Simulation summary

tetragonal Zr$_{2}$CoGa$_{8}$ (space group P4/mmm) was studied in r²SCAN, from the Fermi surface, where its ⟨ħω_p⟩ equals 4.96 eV.
Hf5Nb3 (space group Im-3m) was studied in r2SCAN, where its density equals 11.66 g/cm3, its energy relative to competing phases equals 189 meV atom⁻¹, its E$_{coh}$ per atom equals 6.20 eV per atom and its D(E$_{F}$) equals 1.32 per eV per atom.
As substituting for Si (AsSi) in tetragonal Mn$_{2}$AlSi (space group P4/mmm) (1 of 8 replaced) was studied in PBEsol, where its ΔE$_{sub}$ equals 1.0 eV.
Within r²SCAN+rVV10, trigonal Cs$_{2}$SnO$_{12}$H$_{6}$ (space group P$\bar{3}$) is found to have a K$_{0}$ of 30 GPa.